According to r2SCAN, In3V2Nb in No. 12 has a volume of the unit cell of 215.4 Å³ and a number of atoms in the cell of 12.
According to WC, In2Rh in No. 123 has a volume of the unit cell (3 atoms) of 63.46 Å³.
According to PBEsol, Ga3BN2P2 in No. 115 has a volume of the unit cell of 106.7 Å³ and a number of atoms in the cell of 8.
At the LDA level, MgCd2S2Se in P3m1 shows a volume of the unit cell of 145.2 Å³ and a number of formula units Z of 1.